Computed values

1. cubic Ca8Pd [Fm-3m, cubic]: DFT-LDA conventional cell volume (Z = 4) 1262 Å³
2. tetragonal Cu4Ge [I4/m, tetragonal]: r²SCAN conventional cell volume (10 atoms) 121.6 Å³
3. Ge7Si [P-43m]: r²SCAN conventional cell volume 179.6 Å³, number of formula units Z 1
4. Ba2Mg2Zn15 [R-3m]: r²SCAN conventional cell volume (hexagonal axes) 1034 Å³, number of formula units Z 3, volume per atom 18.14 Å³
5. tetragonal Cs2HgSiSe4 [I-42m, tetragonal]: HSE conventional cell volume (Z = 2) 531.5 Å³
6. monoclinic Sc2TaC2 [C2/c, monoclinic]: r²SCAN conventional cell volume 291.2 Å³, number of atoms in the cell 20, volume per atom 14.56 Å³
7. pyrochlore In2Si2O7: r²SCAN conventional cell volume (88 atoms) 838.6 Å³
8. trigonal Sb2Se [P-3m1, trigonal]: r2SCAN+rVV10 conventional cell volume (9 atoms) 261.1 Å³, volume per atom 29.01 Å³
9. trigonal RuCu2 [P-3m1, trigonal]: PET-MAD-S 1.6 (machine-learned potential) conventional cell volume (Z = 1) 37.22 Å³
10. BaOsFeO6 [P-31m]: GGA-PBEsol conventional cell volume 256.4 Å³, number of atoms in the cell 18, volume per atom 14.24 Å³
11. orthorhombic Sc4Sn3Ge [Pmm2, orthorhombic]: GGA-PBEsol conventional cell volume (8 atoms) 175.1 Å³
12. hexagonal Mg2Ni: MACE-MPA-0 (machine-learned potential) conventional cell volume (Z = 6) 311.7 Å³
13. tetragonal ThRu2Si2 [I4/mmm, tetragonal]: r²SCAN conventional cell volume 172.6 Å³, number of atoms in the cell 10
14. cubic Cs3AsS4 [I-43m, cubic]: GGA-PBEsol conventional cell volume (Z = 2) 562.3 Å³
15. hexagonal CuZnO2 [P-6m2, hexagonal]: MACE-MPA-0 (machine-learned potential) conventional cell volume (4 atoms) 45.49 Å³, volume per atom 11.37 Å³
16. CsCl-type AgBr [Pm-3m, cubic]: GGA-PBEsol conventional cell volume 42.70 Å³, number of formula units Z 1
17. Hf2SnC MAX phase [P6_3/mmc, hexagonal]: GGA-PBE conventional cell volume 140.3 Å³, number of formula units Z 2, volume per atom 17.54 Å³
18. rhombohedral AgBiO2 [R-3m, rhombohedral]: SevenNet-0 (machine-learned potential) conventional cell volume (hexagonal axes, Z = 3) 227.9 Å³
19. tetragonal Cr2Rh9Ir [P4/mmm, tetragonal]: r²SCAN conventional cell volume (Z = 1) 163.9 Å³
20. Ca3Au2Cd2Sb4 [P-3m1]: MACE-MPA-0 (machine-learned potential) conventional cell volume (Z = 1) 301.4 Å³, volume per atom 27.40 Å³
21. Zn7Be8IrS16 [P1]: r2SCANh conventional cell volume (32 atoms) 545.0 Å³, volume per atom 17.03 Å³
22. Mg3Be4S3Te4 [R3m]: r²SCAN conventional cell volume (hexagonal axes) 965.8 Å³, number of formula units Z 3
23. tetragonal HfZr2Zn2 [P4/mbm, tetragonal]: r²SCAN conventional cell volume 195.2 Å³, number of atoms in the cell 10
24. trigonal Hg3S2Te [P3m1, trigonal]: r2SCAN-L conventional cell volume 178.7 Å³, number of formula units Z 1